DFT results

compound	space group	theory	result
Ca2LiNSe	P4/mmm, tetragonal	r2SCAN	energy above the convex hull 0.0 meV per atom; E_coh 4.02 eV atom⁻¹; crystal density 3.24 g cm⁻³
Cs2LiNpBr6	Fm-3m	r²SCAN+U	energy above the convex hull 2 meV per atom; crystal density 4.60 g cm⁻³